Simulation summary

Pt7Cu/AlP (001) interface by r2SCAN with HSE06 band edges (remark: this method failed its lab check) -> n-SBH 0.68 eV, p-SBH 1.57 eV
Ti/SiGe (001) interface by r2SCAN with HSE06 band edges -> n-SBH 0.393 eV, p-SBH 0.641 eV
Fd-3m PrMg2(111) on I41/amd GdVO4(110) by r2SCAN+rVV10 with HSE06 band edges (remark: this method failed a lab check: a barrier's change between two metals on one substrate; 4f levels left out) -> n-SBH 0.33 eV, p-SBH 4.13 eV
YH2/3C-SiC (110) interface by r2SCAN with HSE06 band edges (remark: this method failed its lab check) -> n-SBH 0.43 eV, p-SBH 1.79 eV
NbZn3/6H-SiC (000-1) interface by r2SCAN with HSE06 band edges (remark: this method failed its lab check) -> n-SBH 1.65 eV, p-SBH 1.26 eV
P-3m1 TiSe2(0001) on F-43m CdS(100), fit 2 by r2SCAN+rVV10 with HSE06 band edges (remark: this method failed a lab check: a barrier's change between two metals on one substrate) -> n-SBH 1.58 eV, p-SBH 0.534 eV
P-6m2 WN(10-12) on P63/mmc CuAlO2(10-10) by r2SCAN+rVV10 with HSE06 band edges (remark: this method failed a lab check: a barrier's change between two metals on one substrate) -> n-SBH 1.01 eV, p-SBH 2.49 eV
a-GeO1.71N0.19 deposited on GaN by r2SCAN with hybrid band edges (remark: a learned potential made the glass; this method failed a lab check: barrier for electrons) -> electron injection barrier 0.736 eV
ScGe/SiGe (001) interface by r2SCAN with HSE06 band edges -> n-SBH 0.51 eV, p-SBH 0.52 eV
Pnma CaSc2O4 (001) covered by P4/nmm TaMoN (001) by r2SCAN+rVV10 with HSE06 band edges (remark: this method failed a lab check: a barrier's change between two metals on one substrate) -> n-SBH 0.935 eV, p-SBH 4.26 eV
amorphous Hf2La2O7 on Si by r2SCAN with hybrid band edges (remark: a learned potential made the glass; this method failed its lab check) -> electron injection barrier 1.692 eV, hole injection barrier 2.958 eV [experiment: the interface of Si with La2Hf2O7: conduction band offset 2.1 eV (La2Hf2O7's edge is the higher, film, internal photoemission), valence band offset 2.4 eV (Si's edge is the higher, film, internal photoemission)]
α-silicon nitride-type Si3N4 (0001) with a Mo (110) overlayer by r2SCAN+rVV10 with HSE06 band edges -> n-SBH 3.67 eV